Simulation summary

According to r²SCAN+rVV10, C₄H₄CdN₄O₆ (space group P2₁/c) has an energy above hull (E_hull) of 601 meV per atom, an atomisation energy per atom of 4.38 eV per atom and a density of 2.56 g/cc.

At the r2SCAN level, Ba3Pb2MgO6 (space group P-3m1) shows an energy above hull (E_hull) of 57 meV per atom, an atomisation energy per atom of 4.84 eV per atom, a density of 7.19 g/cc and a SOC-corrected formation energy of -2.271 eV per atom.

At the r2SCAN level, Ca2Bi2O7 (space group Imma) shows an energy above hull (E_hull) of 0.0 meV per atom, an atomisation energy per atom of 4.46 eV per atom, a density of 6.52 g/cc and a SOC-corrected formation energy of -1.775 eV per atom.

At the r2SCAN level, HgCu₂F₈ (space group P4/mcc) shows an energy above hull (E_hull) of 82 meV per atom, an atomisation energy per atom of 2.96 eV per atom, a density of 5.36 g/cc and a SOC-corrected formation energy of -1.563 eV per atom.